Computed values

CaHfTi₂O₇ (#2), oxygen-site fluorine, 2i site, fractional coordinates 0.04, 0.88, 0.42, growth regime where this defect forms most readily
functional: r2SCAN with HSE06 band edges
remark: further charges may be stable
energy of formation for net charge +1 with the electron chemical potential at the VBM: -3.68 eV

PrInO₃ (#62), praseodymium interstitial, at the defect's most favorable μ limit
functional: r2SCAN with HSE06 band edges
remark: further charges may be stable
energy of formation for net charge +2 with the electron chemical potential at the VBM: 1.09 eV
energy of formation for net charge +1 with the electron chemical potential at the VBM: 4.13 eV
energy of formation for net charge 0 with the electron chemical potential at the VBM: 8.32 eV

YMgInS₄ (#74), antisite indium on the magnesium sublattice, at the defect's most favorable μ limit
functional: r2SCAN with HSE06 band edges
remark: further charges may be stable
energy of formation for net charge +1 with the electron chemical potential at the VBM: -1.75 eV
energy of formation for net charge 0 with the electron chemical potential at the VBM: -0.05 eV

2-MnP₄ (#2), phosphorus-site silicon, 2i site, fractional coordinates 0.4, 0.3, 0.96, growth regime where this defect forms most readily
functional: r2SCAN with HSE06 band edges
energy of formation for net charge 0 with the electron chemical potential at the VBM: 1.18 eV
energy of formation for net charge -1 with the electron chemical potential at the VBM: 1.21 eV